crystal  symmetry  functional  remark  result
ThHf₂O₆  Pbcn, #60  DFT-HSE06  -  volume of the unit cell (36 atoms) 475.6 Å³
SrGeSe₂  Pmc2₁, #26  PET-OMat-S (machine-learned potential)  -  volume of the unit cell (Z = 2) 215.8 Å³
IrPb₂  Fm3̄m, #225  LAK  -  volume of the conventional unit cell 311.1 Å³; number of formula units Z 4
La₂SbAs  R3̄m, #166  DFT-r2SCAN  -  unit cell volume (hexagonal axes, 12 atoms) 389.5 Å³
WMo₂STe₃Se₂  Cm, #8  rVV10  -  unit cell volume 430.7 Å³; number of atoms in the cell 18
CoPd₃  P4/mmm, #123  SevenNet-l3i5 (machine-learned potential)  -  cell volume 57.36 Å³; number of atoms in the cell 4; volume per atom 14.34 Å³
SbCl₄F  I4̄, #82  r2SCAN+D4  -  volume of the conventional unit cell 1303 Å³; number of formula units Z 8
Pb₄Sn₂TaAsO₁₃  Pmn2₁, #31  DFT-r2SCAN  -  conventional cell volume 575.0 Å³; number of atoms in the cell 42
Sc₂Ti₂CrAl₃  I4̄m2, #119  DFT-PBEsol  -  unit cell volume 263.8 Å³; number of formula units Z 2
TiRuS₃  P1̄, #2  r2SCAN+rVV10  -  unit cell volume (Z = 4) 334.0 Å³; volume per atom 16.70 Å³
K₂SrMg₂S₄  C2/m, #12  DFT-r2SCAN  -  volume of the unit cell (18 atoms) 487.6 Å³
CdHgTe2  Pmn21  Stillinger-Weber (force field)  -  conventional cell volume 292.6 Å³; number of atoms in the cell 8
NiAs-type NbS  P6₃/mmc, #194  optB88-vdW  -  unit-cell volume (Z = 2) 63.07 Å³
Sn₂Ge₉Si₅  R3m, #160  DFT-PBEsol  -  unit-cell volume (hexagonal axes) 1112 Å³; number of formula units Z 3; volume per atom 23.16 Å³
FeGa₂Te₄  P4̄2m, #111  DFT-PBEsol  not the ground state  conventional cell volume (7 atoms) 203.8 Å³
Ti₈Ir₇Al₁₅  Imm2, #44  DFT-r2SCAN  -  cell volume V 901.8 Å³; number of atoms in the cell 60
VPd₅Pt₆  Cmmm, #65  DFT-r2SCAN  -  cell volume V 356.4 Å³; number of formula units Z 2; volume per atom 14.85 Å³
HfCl₂  R3̄m, #166  HSE06+D3  -  cell volume V (hexagonal axes) 359.5 Å³; number of formula units Z 6; volume per atom 19.97 Å³
RbAg₃Se₂  C2/m, #12  r2SCAN+rVV10  -  cell volume 584.9 Å³; number of atoms in the cell 24
C22H30CuN4O14S2  P-1  r2SCAN+rVV10  -  conventional cell volume 663.6 Å³; number of formula units Z 1
URhGa5  P4/mmm  PET-OMat-S (machine-learned potential)  -  volume of the conventional unit cell (7 atoms) 127.7 Å³
Si₃Ge  P4̄m2, #115  optB88-vdW  -  unit cell volume (4 atoms) 84.89 Å³
Ti₄MoWSe₂Te₁₀  Cm, #8  r2SCAN+rVV10  -  unit-cell volume 938.8 Å³; number of formula units Z 2
Ag₃ZnF₈  Cm, #8  DFT-r2SCAN  -  volume of the conventional unit cell (Z = 2) 393.1 Å³; volume per atom 16.38 Å³